DFT results

tetragonal CuInSnSe$_4$ in #82 | a photovoltaic cell's simulation (drift-diffusion, with HSE06's gap and AMSET on r²SCAN's bands) | laser power converter efficiency at a wavelength of 638 nm: 33.6 % | J–V curve fill factor at a laser wavelength of 638 nm: 81 % | short-circuit current density J$_{sc}$ normalized to laser irradiance at 638 nm: 485 mA/W | open-circuit photovoltage under laser excitation at 638 nm: 0.85 V
monoclinic NaFeTiS$_3$ in #11 | HSE06 | calculated direct gap E$_g$^dir: 0.94 eV
cubic Zr$_3$Ni$_3$As$_4$ in #220 | r2SCAN | 4d orbital population per Zr atom (occupied states): 3.0 | occupied Zr 4d band center relative to the valence band maximum: -2.66 eV | 3d orbital population per Ni atom (occupied states): 8.9 | occupied Ni 3d band center relative to the valence band maximum: -2.22 eV | 4s orbital population per As atom (occupied states): 1.6 | occupied As 4s band center relative to the valence band maximum: -11.40 eV
trigonal Tb$_2$SiCl$_2$ in #164, B replacing Si | HSE06 (remark: 4f levels left out) | (0/-) thermodynamic transition level above the valence band edge: 0.03 eV | (0/-) thermodynamic transition level below the conduction band edge: 0.16 eV
rhombohedral Sc$_3$WN$_5$ in #166 | r2SCAN | ρ: 5.67 g/cm^3 | E$_{coh}$: 6.44 eV atom⁻¹
MgP8N14 in Cmcm | r2SCAN | 3p orbital population per P atom (occupied states): 1.5 | occupied P 3p band center relative to the valence band maximum: -7.26 eV | 2p orbital population per N atom (occupied states): 4.3 | occupied N 2p band center relative to the valence band maximum: -4.01 eV
tetragonal Lu$_2$FeCoC$_2$ in #132 | r2SCAN | G: 78 GPa | E: 196 GPa
BaNd2CoO5 in Immm, (013) surface | r²SCAN+U (remark: with the H2O split) | H$_2$O adsorption energy: -1.64 eV
cubic Co$_3$Ni(111) slab in #221, outermost layer Co$_3$Ni, subsurface Co$_3$Ni | r2SCAN | magnetic moment within the atomic spheres of the uppermost Co atoms: 2.03 μB | magnetic moment within the atomic spheres of the uppermost Ni atoms: 0.79 μB
tetragonal ScCo$_4$Ga$_3$ in #123 | r2SCAN | mean Bader basin volume V$_{Bader}$ of Sc: 9.4 Å^3 | mean Bader basin volume V$_{Bader}$ of Co: 13.1 Å^3 | mean Bader basin volume V$_{Bader}$ of Ga: 12.6 Å^3
a-Si$_{0.56}$La$_{0.36}$Al$_{0.08}$O$_{1.407}$N$_{0.248}$ | r²SCAN+rVV10 (remark: a learned potential made the glass; this method failed its lab check; its conductivities tend to be low) | 100 K thermal conductivity by the Allen-Feldman (AF) method: 0.355 W m-1 K-1 | 150 K thermal conductivity by the Allen-Feldman (AF) method: 0.479 W m-1 K-1 | 200 K thermal conductivity by the Allen-Feldman (AF) method: 0.567 W m-1 K-1 | 250 K thermal conductivity by the Allen-Feldman (AF) method: 0.631 W m-1 K-1 | 400 K thermal conductivity by the Allen-Feldman (AF) method: 0.743 W m-1 K-1 | 500 K thermal conductivity by the Allen-Feldman (AF) method: 0.783 W m-1 K-1
monoclinic Th$_2$Co in #12 | r2SCAN | mean Bader basin volume V$_{Bader}$ of Th: 27.5 Å^3 | mean Bader basin volume V$_{Bader}$ of Co: 18.6 Å^3
monoclinic Na$_3$Dy$_2$TmTe$_6$ in #12 | r²SCAN+rVV10 | formation energy: -1.56 eV atom⁻¹
tetragonal PaV$_2$Si$_2$C(101) slab in #123 | PBEsol | E$_{surf}$: 2.44 J/m^2
ZB gallium(III) arsenide, Mg–N complex ($\mathrm{Mg_{Ga}}$–$\mathrm{N_{As}}$) | HSE06 | pairing energy (Fermi energy at the valence band edge, energy cost of separating the pair): 0.85 eV | pairing energy (Fermi energy at mid-gap, energy cost of separating the pair): 0.85 eV | pairing energy (Fermi energy at the conduction band edge, energy cost of separating the pair): 0.85 eV | pairing energy (neutral pair from neutral constituents, energy cost of separating the pair): 0.85 eV
α-HgI2 in P42/nmc | r²SCAN+rVV10 | mean Bader basin volume V$_{Bader}$ of Hg: 28.0 Å^3 | mean Bader basin volume V$_{Bader}$ of I: 46.3 Å^3
YPt5Sn2 in Immm | r2SCAN | mean Bader charge on yttrium atoms: 1.84 e | mean Bader charge on platinum atoms: -0.78 e | mean Bader charge on tin atoms: 1.03 e
trigonal La$_2$YBi$_3$ in #164 | r²SCAN+rVV10 | CIE L*: 69 | colour parameter a*: 0.00 | yellowness (b*): -1 | CIELAB chroma: 1
Ti3SBr6Cl in P3m1 | r²SCAN+U+rVV10 | electron effective mass in the ab plane: 4.9 mₑ
BeAg2SiSe4 in I-4 | DD-RSH-CAM | photon energy at which the absorption coefficient reaches 10 μm⁻¹: 3.648 eV | R(589 nm): 20.45 % | n(589 nm): 2.651 | 589 nm extinction coefficient: 0.000 | n(193 nm): 2.345 | 193 nm extinction coefficient: 1.626
orthorhombic Ca$_3$GeBr$_2$ in #71 | r²SCAN+rVV10 | formation energy: -1.51 eV atom⁻¹
MnNiAu in Cmcm | r2SCAN | calculated energy gap: 0.00 eV
HfScZn2 in Fm-3m, on the lattice of HfTiZn2 | PBEsol | DOS within ~0.2 eV of E$_F$: 0.902 states/eV per atom | mean Fermi speed: 2.541 10⁵ m/s | Drude plasma energy ħω_p averaged over directions: 3.496 eV | bulk resistivity × MFP, directional mean: 12.49 10⁻¹⁶ Ω m²
monoclinic AuRu$_2$O$_3$F$_6$ in #8 | r2SCAN (remark: has imaginary modes; without LO-TO splitting) | maximum zone-center phonon frequency (no LO-TO splitting): 824 cm⁻¹